| Formula | Space group | Case | Method | Remark | Result |
|---|---|---|---|---|---|
| GaCdON | Pca21 | nitrogen-on-oxygen antisite defect | r2SCAN with HSE06 band edges | - | ε(0/-) − Ev 0.99 eV; Ec − ε(0/-) 0.67 eV |
| FeW3 | Fm-3m | - | DFT (r2SCAN) | not the ground state | lowest q = 0 optical phonon frequency ν_opt (minus sign if imaginary) 153.3 cm-1 |
| ZnCoMn2 | P4mm | +0.75% biaxial strain parallel to (100) | mBEEF | - | net spin moment 2.28 μB/atom |
| MnAcFrSe3 | Cmcm | - | r2SCAN+rVV10 | - | magnitude of ms(Mn) with SOC 4.21 μ_B |
| SnMgAg2S4 | P-42m | - | r2SCAN with spin–orbit coupling | The undoped crystal's own electrons and holes change the coefficient by 10 μV/K or more up to 10¹⁹ per cm³ at 900 K, and the second set's often at heavier doping and lower temperature too. Those values hang on the gap, and on giving electrons and holes the same relaxation time. r2SCAN usually makes a gap too narrow. HSE06 gives these bands a gap of 1.58 eV | intrinsic S at 600 K -581 uV/K; intrinsic S at 900 K -408 uV/K |
| a-Si0.1As0.46Se0.224S0.216 | - | - | r2SCAN+D3 | a learned potential made the glass | formation energy E_f -0.139 eV atom⁻¹ |
| TiAu4In | Pmmm | - | DFT (r2SCAN) | - | titanium electric field gradient (Vzz) 0.92 ×10²¹ V/m²; EFG asymmetry parameter η at the Ti site 0.74; abs(CQ) for Ti 5.48 MHz; position of the highest-frequency peak in the titanium NQR spectrum 1.11 MHz; indium electric field gradient (Vzz) 0.41 ×10²¹ V/m²; EFG asymmetry parameter η at the In site 0.62 |
| Ti8C3N2(20-1) | C2/m | - | DFT (r2SCAN) | on the Ti2C side of (20−1), O next to Ti, H to C | final-state energy for H2O dissociation onto adjacent sites (r2SCAN) -2.09 eV |
| Al8YBa3 | R3m | - | DFT (r2SCAN) | - | real part of the dielectric function at 633 nm -5.6; imaginary part of the dielectric constant at a wavelength of 633 nm 20 |
| Fe3MnZr2(11-22) | P63/mmc | - | DFT (r2SCAN) | - | surface energy per unit area 2.23 J/m^2 |
| Y2Au3Al6 | P-62m | - | DFT (r2SCAN) | - | real part of the dielectric function at 633 nm 2.7; imaginary part of the dielectric constant at a wavelength of 633 nm 15 |
| K2(BF4)F2 | Cm | - | DFT (r2SCAN) | - | electron occupation of the 3p subshell per potassium atom 6.0; centre of gravity of the occupied K 3p states with respect to the top of the valence band -9.73 eV; electron occupation of the 2p subshell per boron atom 0.8; centre of gravity of the occupied B 2p states with respect to the top of the valence band -5.18 eV; electron occupation of the 2p subshell per fluorine atom 5.5; centre of gravity of the occupied F 2p states with respect to the top of the valence band -2.30 eV |